MnCu2Zn6 (C2/m)
functional: r²SCAN
formation energy relative to the convex hull: 64 meV/atom
cohesive energy Ec: 2.26 eV per atom
D(EF): 0.32 per eV per atom
bare linear specific-heat coefficient γb: 6.75 mJ/(mol K²)
calculated density: 7.93 g/cm³

TiTc2Ru2Si3 (I-42d)
functional: a learned potential, harmonic, on a structure that the potential relaxed and DFT didn't
first phononic band gap edge ratio from a machine-learned interatomic potential (upper/lower, 1 when there is no gap): 1
vibrational zero-point energy calculated with a machine learning force field: 44.1 meV/atom
vibrational entropy at 298 K from a machine-learning potential: 197.6 J/(mol K)

Cu2CdSnTe2S2 (Fmm2)
functional: r2SCAN+rVV10
CV at 50 K: 79.2 J/(mol K)
CV at 100 K: 137.6 J/(mol K)
CV at 200 K: 178.4 J/(mol K)
CV at 298 K: 189.6 J/(mol K)
CV at 600 K: 196.8 J/(mol K)
CV at 1000 K: 198.4 J/(mol K)

Mn2VO3(PO4) (Cm)
functional: r2SCAN+U
phonon entropy Sph(50 K): 13 J/(mol K)
phonon entropy Sph(100 K): 53 J/(mol K)
phonon entropy Sph(200 K): 135 J/(mol K)
phonon entropy Sph(298 K): 206 J/(mol K)
phonon entropy Sph(600 K): 361 J/(mol K)
phonon entropy Sph(1000 K): 492 J/(mol K)

HfNi4Pd (F-43m)
functional: r²SCAN
formation energy relative to the convex hull: 0.0 meV/atom
cohesive energy Ec: 5.28 eV per atom
D(EF): 0.79 per eV per atom
bare linear specific-heat coefficient γb: 11.16 mJ/(mol K²)
calculated density: 11.43 g/cm³
spin-orbit-corrected formation energy per atom: -0.434 eV per atom

TaNb2B2 (P4/mbm)
functional: r²SCAN
formation energy relative to the convex hull: 0.0 meV/atom
cohesive energy Ec: 7.37 eV per atom
D(EF): 0.26 per eV per atom
bare linear specific-heat coefficient γb: 3.05 mJ/(mol K²)
calculated density: 10.18 g/cm³
spin-orbit-corrected formation energy per atom: -0.727 eV per atom

Hf2Zn2Ga (C2/m)
functional: r²SCAN
formation energy relative to the convex hull: 62 meV/atom
cohesive energy Ec: 4.05 eV per atom
D(EF): 0.36 per eV per atom
bare linear specific-heat coefficient γb: 4.30 mJ/(mol K²)
calculated density: 10.71 g/cm³
spin-orbit-corrected formation energy per atom: -0.352 eV per atom

Ti2VIr (Fm-3m)
functional: PBEsol+DMFT
Sommerfeld coefficient: 24.864 mJ/(mol K²)

Ti2NbV2B6 (Cmmm)
functional: r²SCAN
formation energy relative to the convex hull: 64 meV/atom
cohesive energy Ec: 6.56 eV per atom
D(EF): 0.24 per eV per atom
bare linear specific-heat coefficient γb: 6.1 mJ/(mol K²)
calculated density: 5.59 g/cm³

Yb3SiO (Pnma)
functional: r²SCAN
formation energy relative to the convex hull: 0.0 meV/atom
cohesive energy Ec: 4.35 eV per atom
D(EF): 0.35 per eV per atom
bare linear specific-heat coefficient γb: 4.10 mJ/(mol K²)
calculated density: 9.33 g/cm³
spin-orbit-corrected formation energy per atom: -1.630 eV per atom

La2NI3 (C2/m)
functional: r2SCAN+rVV10
CV at 50 K: 70.8 J/(mol K)
CV at 100 K: 109.8 J/(mol K)
CV at 200 K: 133.8 J/(mol K)
CV at 298 K: 141.6 J/(mol K)
CV at 600 K: 147.6 J/(mol K)
CV at 1000 K: 148.8 J/(mol K)

EuHfS3 (Pnma)
functional: r²SCAN
CV at 50 K: 38.5 J/(mol K)
CV at 100 K: 76.0 J/(mol K)
CV at 200 K: 106.5 J/(mol K)
CV at 298 K: 115.5 J/(mol K)
CV at 600 K: 122.5 J/(mol K)
CV at 1000 K: 124.0 J/(mol K)